DFT results

Calculations on orthorhombic SnAg$_6$Co (Pmmm, No. 47) with DFT-r2SCAN yield a largest atom-resolved magnetic moment of 2.15 μB and a spin polarization ratio at the Fermi energy (absolute value) of 17 %.

With DFT-HSE06, we obtain for monoclinic V$_2$NpO$_6$ (C2/m, No. 12) a largest atom-resolved magnetic moment of 2.64 μB, a saturation magnetisation μ_0M_s of 0.00 T and an energy advantage of parallel spin alignment over the best alternative arrangement of -2 meV per magnetic atom.

With r2SCAN+rVV10, we obtain for trigonal Ni$_2$Bi$_2$S$_5$ (P-3, No. 147) (remark: the magnetic order is undecided) a largest atom-resolved magnetic moment of 1.37 μB and a saturation magnetisation μ_0M_s of 0.03 T.

With DFT-r2SCAN, we obtain for tetragonal CrNb$_4$Si$_3$ (I4/mcm, No. 140) a largest atom-resolved magnetic moment of 2.49 μB, a saturation magnetisation μ_0M_s of 0.00 T, a spin polarization ratio at the Fermi energy (absolute value) of 0.00 % and an energy advantage of parallel spin alignment over the best alternative arrangement of -288 meV per magnetic atom.

With DFT-r2SCAN, we obtain for orthorhombic WHfO$_4$ (Cmmm, No. 65) (remark: the magnetic order is undecided) a largest atom-resolved magnetic moment of 0.93 μB, a saturation magnetisation μ_0M_s of 0.00 T and an energy advantage of parallel spin alignment over the best alternative arrangement of -3 meV per magnetic atom.

With DFT-r2SCAN, we obtain for cubic GaCoFeV (F-43m, No. 216) a largest atom-resolved magnetic moment of 1.79 μB, a saturation magnetisation μ_0M_s of 0.00 T and a spin polarization ratio at the Fermi energy (absolute value) of 0.00 %.

With DFT-r2SCAN, we obtain for Ba3Cr2S6 (R-3c) a largest atom-resolved magnetic moment of 2.78 μB, a saturation magnetisation μ_0M_s of 0.00 T and an energy advantage of parallel spin alignment over the best alternative arrangement of -23 meV per magnetic atom.

Calculations on rhombohedral CrTlS$_2$ (R3m, No. 160) with DFT-r2SCAN (remark: the magnetic order is undecided) yield a largest atom-resolved magnetic moment of 2.82 μB, a saturation magnetisation μ_0M_s of 0.42 T and an energy advantage of parallel spin alignment over the best alternative arrangement of 1 meV per magnetic atom. Measurements on CrTlS2 (phase not stated) find a saturation moment per atom of 0.497 μB (powder, 3 K).